DFT results

Ba4BiSbO [Cmcm] by r2SCAN+rVV10 => C11 74.6 GPa, C12 22.4 GPa, C13 21.8 GPa, C22 55.4 GPa, C23 21.0 GPa, C33 74.4 GPa
Gd4Zr3O12 [P1] by r2SCAN meta-GGA => C44 74.9 GPa, C55 89.1 GPa, C66 82.3 GPa, C14 -7.2 GPa, C15 -0.6 GPa, C16 0.4 GPa
Mg3Ir4Al7 [C2/m] by r2SCAN meta-GGA => C44 26.5 GPa, C55 64.0 GPa, C66 85.5 GPa, C15 4.5 GPa, C25 12.1 GPa, C35 -23.4 GPa
Sc6Rh5Ag [Immm] by r2SCAN meta-GGA => C11 206 GPa, C12 109 GPa, C13 94.7 GPa, C22 197 GPa, C23 109 GPa, C33 207 GPa
Ca3Au2As [P-3m1] by r2SCAN meta-GGA => C11 91.6 GPa, C12 40.9 GPa, C13 35.7 GPa, C33 62.5 GPa, C44 24.1 GPa, C14 -0.4 GPa
MgZn2S3 [Imm2] by r2SCAN meta-GGA => C11 120 GPa, C12 34.4 GPa, C13 58.5 GPa, C22 119 GPa, C23 61.0 GPa, C33 95.5 GPa
Y3Ir2Ge3 [Cmcm] by r2SCAN meta-GGA => C44 62.2 GPa, C55 56.5 GPa, C66 49.5 GPa
Sn5Bi [P6/mmm] by r2SCAN meta-GGA => C11 94.6 GPa, C12 57.6 GPa, C13 4.4 GPa, C33 144 GPa, C44 22.7 GPa
LaAg2SnGe [I4mm] by r2SCAN meta-GGA => C11 127 GPa, C12 48.7 GPa, C13 60.5 GPa, C33 120 GPa, C44 47.3 GPa, C66 34.1 GPa
Ca2Rh2InSn3 [Cm] by r2SCAN meta-GGA => C11 110 GPa, C12 43.9 GPa, C13 46.4 GPa, C22 141 GPa, C23 77.7 GPa, C33 110 GPa
Y3Ni2Ga9 [Immm] by r2SCAN meta-GGA => C11 193 GPa, C12 57.6 GPa, C13 55.4 GPa, C22 143 GPa, C23 52.0 GPa, C33 188 GPa
TiFeP [Pnma] by r2SCAN meta-GGA => C44 123 GPa, C55 111 GPa, C66 147 GPa
C28H32N6 [P-1] by r2SCAN+rVV10 => C24 -2.4 GPa, C25 2.3 GPa, C26 0.1 GPa, C34 2.1 GPa, C35 -2.8 GPa, C36 -1.1 GPa
Ni3ZnC [Pm-3m] by r2SCAN meta-GGA => C11 375 GPa, C12 134 GPa, C44 38.2 GPa
Pd2Ag [C2/m] by r2SCAN meta-GGA => C44 40.5 GPa, C55 53.4 GPa, C66 34.5 GPa, C15 -19.8 GPa, C25 10.7 GPa, C35 8.3 GPa
La11Ni4In9 [Cmmm] by r2SCAN meta-GGA => C11 95.3 GPa, C12 31.3 GPa, C13 41.2 GPa, C22 85.4 GPa, C23 42.8 GPa, C33 77.5 GPa